Calculated properties

At the DFT-r2SCAN level, Na6RuF12 [P-1] shows an E_f of -2.48 eV atom⁻¹.
According to r2SCAN+U, NaAgNpBr6 [P-31c] has an E_f of -1.41 eV atom⁻¹.
At the r2SCAN+D4 level, PN2Br5 [P1, #1] shows an E_f of -0.40 eV atom⁻¹.
At the DFT-r2SCAN level, Pu4ZrO10 [R-3m] shows an E_f of -3.58 eV atom⁻¹.
At the DFT-r2SCAN level, PtAu2MoO6 [P2/c, #13] shows an E_f of -0.97 eV atom⁻¹.
According to DFT-r2SCAN, Hf4SnS8 [R-3m, #166] has an E_f of -1.56 eV atom⁻¹.
At the DFT-r2SCAN level, Ca2ZnOsO6 [P21/c, #14] shows an E_f of -2.16 eV atom⁻¹.
According to PET-MAD-S 1.6 (machine-learned potential), Sr2Sc [R-3m] has an E_f of 0.36 eV atom⁻¹.